Computed values

Q: What does r2SCAN meta-GGA give for La4Sn2O (I4/mmm)?
A: The permittivity at 633 nm (ε1) is 3.6 and the permittivity at 633 nm (ε2) is 12.

Task: estimate the r2SCAN meta-GGA result for Cu2IrSr (No. 166).
Answer: electrons per atom (filled shells, Ir 5d) 8.5, band centre from the Fermi level (filled shells, Ir 5d) -2.23 eV, electrons per atom (filled shells, Cu 3d) 9.7 and band centre from the Fermi level (filled shells, Cu 3d) -3.16 eV

Task: estimate the r2SCAN meta-GGA result for CuGa3Zn (No. 2).
Answer: states at the Fermi level per eV per atom of its element (Cu 3d) 0.089, states at the Fermi level per eV per atom of its element (Zn 3d) 0.010, states at the Fermi level per eV per atom of its element (Ga 4s) 0.021 and states at the Fermi level per eV per atom of its element (Ga 4p) 0.27

Q: What does r2SCAN meta-GGA give for η-AuSn4 (No. 68) (+5.4% shear deformation between [001] and [100])?
A: The mean distance to the nearest neighbour is 2.879 Å, the shortest distance from Sn to its first shell of neighbours is 2.856 Å and the longest distance from Sn to its first shell of neighbours is 3.114 Å.

Q: What does HSE06 hybrid DFT give for NaLi2SF (P63/mmc)?
A: The calculated least direct gap is 4.47 eV.

Task: estimate the HSE06 hybrid DFT result for Ba3O9Sc4 (No. 163).
Answer: formation energy -3.32 eV/atom

Q: What does r2SCAN meta-GGA give for Pd3Sc4Zn (1 0 0) (No. 123) (Pd3Zn-terminated, with 4 Sc beneath)?
A: The work function is 4.33 eV.

Q: What does HSE06+SOC give for the AlAs0.5625P0.4375/AlAs0.0625P0.9375 heterojunction, coherently strained to (001)-oriented GaAs0.5625P0.4375?
A: The electron barrier from the first layer into the second is -0.206 eV, the hole barrier from the first layer into the second is 0.243 eV, the calculated first layer's gap is 2.012 eV and the calculated second layer's gap is 2.049 eV.

Q: What does r2SCAN meta-GGA give for Ag2AlAu2 (No. 139) (in the Pd2Ag2Al lattice)?
A: The phonon-limited resistivity at 300 K is 4.1 μΩ cm.

Task: estimate the r2SCAN+rVV10 result for BiInS3 (No. 11) (T/K = 300).
Answer: cubic forces at classical thermal displacements percent of harmonic 19, four phonon percent of heat carrying phonons scattering 8 and tunnelling percent of conductivity 14

Task: estimate the r2SCAN meta-GGA result for RhS8V4 (No. 2).
Answer: elastic constant (C11) 147 GPa, elastic constant (C12) 39.1 GPa, elastic constant (C13) 45.2 GPa, elastic constant (C22) 154 GPa, elastic constant (C23) 35.5 GPa and elastic constant (C33) 131 GPa

Q: What does MACE-MPA-0 (machine-learned potential) give for Cu5Pd4 (No. 139)?
A: The bulk modulus is 145 GPa.

Task: estimate the evGW@r2SCAN result for Cu4MnS7Si2 (No. 5).
Answer: calculated band gap 2.59 eV

Task: estimate the HSE06 hybrid DFT result for the (100) surface of ScZrS (P4/nmm) (5.4 Å film).
Answer: calculated band gap 0.00 eV

Task: estimate the HSE06 hybrid DFT result for Ba3O40Ti20 (No. 12).
Answer: sizes of the largest moments within atomic spheres (Ti) 0.58 μB

Q: What does r2SCAN with HSE06 band edges give for the Al2O3/Pt3Lu interface (remark: a learned potential made the glass; doubtful)?
A: The hole barrier is 3.729 eV.